{"compound": "tetragonal CuAlTe2", "space_group": "I-42d, tetragonal", "system": "v_Cu center", "method": "a hydrogen-like model (on r2SCAN+rVV10's band mass)", "remark": "a hydrogen-like estimate", "acceptor level position above Ev [eV]": 0.06, "trap depth of the deepest defect level, relative to the nearest band edge [eV]": 0.06}
{"compound": "tetragonal ordered Cd0.75Zn0.25Te", "space_group": "I-42m, tetragonal", "system": "Bi_Te center", "method": "r2SCAN+rVV10, against HSE06's band edges", "acceptor level position above Ev [eV]": 0.77, "trap depth of the deepest defect level, relative to the nearest band edge [eV]": 0.77}
{"compound": "monoclinic CaGa2O4", "system": "Fe_Ga center", "method": "r2SCAN, against HSE06's band edges", "acceptor level position above Ev [eV]": 4.41, "trap depth of the deepest defect level, relative to the nearest band edge [eV]": 1.63}
{"compound": "triclinic ordered GeSe0.25S0.75", "space_group": "P-1, triclinic", "system": "P_S center", "method": "a hydrogen-like model (on r2SCAN+rVV10's band mass)", "remark": "a hydrogen-like estimate", "acceptor level position above Ev [eV]": 0.04, "trap depth of the deepest defect level, relative to the nearest band edge [eV]": 0.04}
{"compound": "Al2SbAs", "space_group": "I-42d", "system": "Mg on Al's site", "method": "a hydrogen-like model (on r2SCAN+rVV10's band mass)", "remark": "a hydrogen-like estimate", "acceptor level position above Ev [eV]": 0.04, "trap depth of the deepest defect level, relative to the nearest band edge [eV]": 0.04}